Formula & Symmetry & System & Method & Remark & Result \\
\hline
TeS & P1 & - & r²SCAN and r²SCAN+rVV10 & - & high-frequency dielectric constant 11.8; ionic contribution to the dielectric constant 4.01; refractive index (RI) 3.44; linear birefringence 0.792; normal-incidence reflectance below the band gap 0.302; electronic polarizability 10.7 Å³ per formula unit \\
CuAlTeSe & I-42d & chemically disordered alloy & HSE06 hybrid DFT & - & calculated band-gap energy (incl. SOC) 1.98 eV; calculated E$_{g}$ bowing factor 0.96 eV \\
a-Sn-Zn-Hf-O (cation ratio Sn:Zn:Hf = 66:27:7) & - & - & r2SCAN meta-GGA & a learned potential made the glass & total dielectric constant (electronic + ionic) 16.490 \\
SrBe3O4 & P-62c & at 600 K & r2SCAN meta-GGA & - & phonon frequency below which 50% of the heat is carried 265 1/cm; phonon frequency below which 90% of the heat is carried 623 1/cm \\
A15 Mo$_{3}$Ir & - & (310) surface & r2SCAN meta-GGA & - & workfunction 4.40 eV \\
NbNi$_{2}$TeSe$_{2}$ & P2$_{1}$/m & - & r²SCAN+rVV10 & - & heat of formation -0.56 eV atom⁻¹ \\
monoclinic zirconium(IV) oxide & P2$_{1}$/c & Al-for-Zr substitution & HSE06 hybrid DFT & - & acceptor level (0/−) above E$_{v}$ 0.91 eV; acceptor level (0/−) below E$_{c}$ 4.30 eV \\
In$_{2}$Al$_{2}$PSb$_{3}$ & R3m & -3% biaxial strain parallel to (0001), zero out-of-plane strain & PET-OMat-S (machine-learned potential) & - & frequency of the lowest Γ-point optical mode (negative values denote imaginary frequencies) 23.15 1/cm \\